Computed values

TiO2 in P42/nmc by DFT-LDA → unit cell volume (6 atoms) 55.96 Å³
tetragonal ordered LaP0.5As0.5 in P4/mmm by r2SCAN meta-GGA → unit cell volume (4 atoms) 115.3 Å³
orthorhombic LuInSn in Imma by revPBE → unit cell volume 325.1 Å³, number of atoms in the cell 12
Ga2AsN in P-4m2 by DFT (PBEsol) → unit cell volume (Z = 1) 65.62 Å³, volume per atom 16.41 Å³
rhombohedral Ba2PtTe in R-3m by r²SCAN+rVV10 → unit cell volume (hexagonal axes) 446.9 Å³, number of atoms in the cell 12
orthorhombic CdPtSi in Pnma by r2SCAN meta-GGA → unit cell volume 202.7 Å³, number of formula units Z 4, volume per atom 16.89 Å³
LiHTe in Pmc21 by PBE+D3(BJ) → unit cell volume 258.1 Å³, number of formula units Z 4
rock-salt YS in Fm-3m by r2SCAN meta-GGA → unit cell volume 168.7 Å³, number of atoms in the cell 8
rock-salt CaO in Fm-3m by PBEsol, at 300 K with vibrations, on the crystal relaxed again in that → unit cell volume (8 atoms) 110.0 Å³
Sr2Eu2SnF10 in I4/mmm by r2SCAN meta-GGA → unit cell volume 488.7 Å³, number of atoms in the cell 30
orthorhombic RuRhNiIr in Cmm2 by HSE06 hybrid DFT → unit cell volume 106.5 Å³, number of formula units Z 2
trigonal NiHf in P31m by mBEEF → unit cell volume (Z = 9) 276.9 Å³, volume per atom 15.38 Å³
rhombohedral ordered GaP0.25As0.75 in R3m by GFN1-xTB (tight binding) → unit cell volume (hexagonal axes, 24 atoms) 566.3 Å³
trigonal In4Ga2P5As in P3m1 by GFN1-xTB (tight binding) → unit cell volume 299.9 Å³, number of formula units Z 1
monoclinic Na2FeRhO4 in P2/m by r²SCAN+U → unit cell volume (Z = 1) 85.20 Å³
antiperovskite Sc3SnC by DFT (PBEsol) → unit cell volume 90.17 Å³, number of atoms in the cell 5